Simulation summary

When orthorhombic MgNiAl [#62] is calculated with r2SCAN meta-GGA, the hyperbolic bandwidth is 0.00 eV and the average interband ε₂ between 800 and 2500 nm is 41.
When Ti2NbRh [P4/mmm] is calculated with r2SCAN meta-GGA, the hyperbolic bandwidth is 0.00 eV and the average interband ε₂ between 800 and 2500 nm is 54.
When YZrNi2 [Amm2] is calculated with r2SCAN meta-GGA, the hyperbolic bandwidth is 0.00 eV and the average interband ε₂ between 800 and 2500 nm is 36.
When tetragonal EuLuPd2 [#123] is calculated with r2SCAN meta-GGA, the hyperbolic bandwidth is 0.00 eV and the average interband ε₂ between 800 and 2500 nm is 30.
When orthorhombic La2Pd6GaSi [#59] is calculated with r2SCAN meta-GGA, the hyperbolic bandwidth is 0.00 eV and the average interband ε₂ between 800 and 2500 nm is 38.
When YMg6Zn6 [Immm] is calculated with r2SCAN meta-GGA, the hyperbolic bandwidth is 0.00 eV and the average interband ε₂ between 800 and 2500 nm is 59.
When NiCuAs [P4/nmm] is calculated with r2SCAN meta-GGA, the hyperbolic bandwidth is 0.00 eV and the average interband ε₂ between 800 and 2500 nm is 26.
We ran r2SCAN meta-GGA on BaZn12 [I4/mmm] and found that its hyperbolic bandwidth is 0.00 eV and its average interband ε₂ between 800 and 2500 nm is 61.
We ran r2SCAN meta-GGA on orthorhombic Zr4AgAuN2 [#38] and found that its hyperbolic bandwidth is 0.00 eV and its average interband ε₂ between 800 and 2500 nm is 35.
When tetragonal PdGaAl [#107] is calculated with r2SCAN meta-GGA, the hyperbolic bandwidth is 0.23 eV and the average interband ε₂ between 800 and 2500 nm is 15.
We ran r²SCAN+rVV10 on In2SnBi [P4mm] and found that its hyperbolic bandwidth is 0.00 eV and its average interband ε₂ between 800 and 2500 nm is 105.
We ran r2SCAN meta-GGA on tetragonal Ti3Nb2Rh2 [#139] and found that its hyperbolic bandwidth is 0.00 eV and its average interband ε₂ between 800 and 2500 nm is 62.
When tetragonal La2MgAl7 [#115] is calculated with r2SCAN meta-GGA, the hyperbolic bandwidth is 0.00 eV and the average interband ε₂ between 800 and 2500 nm is 38.
When rhombohedral ScCuAu4Al2 [#166] is calculated with r2SCAN meta-GGA, the hyperbolic bandwidth is 0.00 eV and the average interband ε₂ between 800 and 2500 nm is 49.
We ran r2SCAN meta-GGA on ZnGaAl [Amm2] and found that its hyperbolic bandwidth is 0.00 eV and its average interband ε₂ between 800 and 2500 nm is 61.
When monoclinic YMg3Ru [#11] is calculated with r2SCAN meta-GGA, the hyperbolic bandwidth is 0.00 eV and the average interband ε₂ between 800 and 2500 nm is 48.